MACE-MPA-0 (machine-learned potential) gives SnPbSe2 in #166 a unit-cell volume (hexagonal axes, Z = 3) of 347.5 Å³ and a volume per atom of 28.96 Å³.
DFT-r2SCAN predicts that Ni2ZrGe in #14 has a unit-cell volume of 228.2 Å³ and a number of formula units Z of 4.
DFT-r2SCAN gives Nd4GeO8 in Pnma a unit-cell volume (52 atoms) of 779.0 Å³.
DFT-r2SCAN gives Y3ZnAl3 in #12 a unit-cell volume of 651.0 Å³ and a number of formula units Z of 4.
DFT (LDA) predicts that Sc3InN4 in #123 has a unit-cell volume of 89.79 Å³ and a number of formula units Z of 1.
DFT-PBEsol predicts that MgSbS2Br in #12 has a unit-cell volume (Z = 4) of 453.6 Å³.
r2SCAN+D3(BJ) gives Ti3Te5Se in #146 a unit-cell volume (hexagonal axes) of 710.0 Å³, a number of formula units Z of 3 and a volume per atom of 26.30 Å³.
DFT-HSE06 gives Pt2AgZn in #123 a unit-cell volume (Z = 1) of 60.94 Å³ and a volume per atom of 15.23 Å³.
DFT (LDA) predicts that MoO3-II in P21/m has a unit-cell volume (Z = 2) of 94.72 Å³ and a volume per atom of 11.84 Å³.
HSEsol gives Li2PbO2 in P-1 a unit-cell volume of 263.2 Å³ and a number of atoms in the cell of 20.
PET-OMAD-S (machine-learned potential) predicts that Cs2SnPbI6 in #83 has a unit-cell volume (10 atoms) of 459.0 Å³.
DFT-r2SCAN predicts that ZrV2N3 in #139 has a unit-cell volume (12 atoms) of 120.5 Å³.
GFN1-xTB (tight binding) predicts that AgCu2Br4 in I-4 has a unit-cell volume (14 atoms) of 409.9 Å³.
DFT (LDA) predicts that Ca2Sc2AlSe6 in #12 has a unit-cell volume of 499.4 Å³ and a number of atoms in the cell of 22.
PET-MAD-S 1.6 (machine-learned potential) predicts that InGaNAs in #160 has a unit-cell volume (hexagonal axes) of 228.2 Å³ and a number of atoms in the cell of 12.
DFT-r2SCAN gives VRh7 in #187 a unit-cell volume of 108.7 Å³ and a number of formula units Z of 1.
r2SCAN+rVV10 predicts that Tl2Te2Br in #38 has a unit-cell volume (10 atoms) of 356.7 Å³.
r2SCAN+SOC gives Mg5ZnTe6 in #162 a unit-cell volume of 311.2 Å³, a number of atoms in the cell of 12 and a volume per atom of 25.94 Å³.
r2SCAN+D3 gives TmIn3 in #221 a unit-cell volume (Z = 1) of 93.84 Å³ and a volume per atom of 23.46 Å³.
DFT-r2SCAN predicts that HfZrC2 in I41/amd has a unit-cell volume of 204.5 Å³ and a number of formula units Z of 4.
r2SCAN+rVV10 gives Hf3Mo2Se9Te in #156 a unit-cell volume (15 atoms) of 355.5 Å³.
DFT-r2SCAN gives HfTi3N4 in Pm-3m a unit-cell volume of 80.88 Å³ and a number of formula units Z of 1.
DFT-r2SCAN predicts that ScAlN2 in P63mc has a unit-cell volume (8 atoms) of 90.56 Å³.
DFT-r2SCAN predicts that Cr3BeN in Cmcm has a unit-cell volume of 204.0 Å³, a number of formula units Z of 4 and a volume per atom of 10.20 Å³.